* monoclinic TiVO4(OH) (Cc): r2SCAN+U+rVV10 net magnetic moment 0.00 μB per formula unit
* orthorhombic DyCuSn2 (Cmcm): DFT-r2SCAN (remark: 4f moments left out) net magnetic moment 0.00 μB per formula unit